DFT (PBEsol) run on Cu2MnHfS4 (space group I-42m) finished: magnetic moment = 0.00 μB/formula unit
DFT (r2SCAN) run on yttrium(II) oxide (space group R-3m) finished: magnetic moment = 0.00 μB per formula unit
r2SCAN+D4 run on (S2Cl2)(POCl3) (space group P1) finished: total spin moment per formula unit = 0.00 μB
DFT (r2SCAN) run on TiCu4Si (space group Cmcm) finished: total magnetic moment per formula unit = 0.00 μB
PBE+U run on Gd2MnGa8 (space group P4/mmm) (remark: another spin order may be lower) finished: total magnetization = 11.9 μB per formula unit
LAK run on LaCoNb2O7Br (space group P4/mmm) (remark: another spin order may be lower) finished: net moment = 3.0 μB/formula unit
PBEsol+SOC run on Co3Al (space group P-6m2) (remark: another spin order may be lower) finished: magnetic moment = 3.90 μB/formula unit
DFT (r2SCAN) run on NaLaTi2O6 (space group R3) finished: total magnetic moment = 0.00 μB per formula unit
r2SCAN+rVV10 run on Pr5Ge2Te2 (space group Cmce) (remark: 4f moments left out) finished: net magnetic moment = 0.00 μB/formula unit
hybrid DFT (HSE06) run on calcium scandium oxide (space group Pnma) finished: net magnetic moment = 0.00 μB/formula unit
r2SCAN+U run on Sr3MnTiO7 (space group I4mm) finished: magnetic moment = 0.00 μB per formula unit
DFT-LDA run on Ir2Ni3 (space group R-3m) finished: net moment per formula unit = 0.4 μB
r2SCAN+rVV10 run on Li2AgSb (space group Fm-3m) finished: magnetic moment = 0.00 μB/formula unit
vdW-DF-cx run on W2MnPtNi2 (space group P4mm) (remark: not the ground state) finished: net moment = 2.83 μB/formula unit
DFT (r2SCAN) run on TiFe3 (space group Fm-3m) finished: total spin moment per formula unit = 5.42 μB
DFT (PBEsol) run on SrMnNiGe2 (space group I-4m2) finished: total magnetization = 2.77 μB per formula unit